Simulation summary

LiLa2FeO6 (lithium lanthanum iron oxide) in No. 148 was studied in r2SCAN (remark: not the ground state), where its unit cell volume (hexagonal axes, Z = 3) equals 336.4 Å³ and its volume per atom equals 11.21 Å³.
the Hf-Cu-Sn compound HfCuSn in No. 186 was studied in PET-OMat-S (machine-learned potential), where its volume of the unit cell equals 112.4 Å³, its number of atoms in the cell equals 6 and its volume per atom equals 18.74 Å³.